According to GGA-PBEsol, tetragonal Ni2Si2Sm [I4/mmm] has a volume of the conventional unit cell of 149.7 Å³, a number of atoms in the cell of 10 and a volume per atom of 14.97 Å³.
At the MACE-MPA-0 (machine-learned potential) level, monoclinic HfO8Ti2Zr [Pm] shows a unit-cell volume of 134.7 Å³ and a number of atoms in the cell of 12.
According to vdW-DF-cx, Au2P3 [C2/m] has a unit cell volume (20 atoms) of 378.2 Å³.
According to r²SCAN, cubic Hf3OTa [Pm-3m] has a conventional cell volume (5 atoms) of 87.30 Å³.
According to GGA-PBEsol, BeCd3Te4 [I-42m] has a unit cell volume of 489.4 Å³, a number of atoms in the cell of 16 and a volume per atom of 30.59 Å³.
At the r²SCAN level, HfW [P4/nmm] shows a unit-cell volume of 74.86 Å³ and a number of formula units Z of 2.
According to GGA-PBEsol, CaMgCu2Ge2 [P4/nmm] has a cell volume V of 213.7 Å³ and a number of formula units Z of 2.
According to r²SCAN, rhombohedral OZr3 [R32] has a unit cell volume (hexagonal axes, Z = 12) of 862.6 Å³.